Simulation summary

- KCeCdSe<sub>3</sub> (Cmcm): r²SCAN+rVV10 nearest neighbours (Cd–Se) 2.60 Å, nearest neighbours (Ce–Se) 2.99 Å, nearest neighbours (K–Se) 3.33 Å
- orthorhombic NiSi(001) deposited on trigonal CaMg<sub>2</sub>Sb<sub>2</sub>(10-11): r²SCAN+rVV10 (remark: this method failed a lab check: work of separation) work of separation 1.15 J/m²
- RbDyS<sub>2</sub> (R-3m), vacant Rb site: r²SCAN+rVV10 with HSE06 band edges unpaired electrons (charge +1) 0.00, unpaired electrons (charge 0) 1, unpaired electrons (charge -1) 0.00
- body-centered cubic Nb(110) deposited on cubic YN(100): r²SCAN+rVV10 shortest distance across 2.12 Å, interface dipole 1.94 eV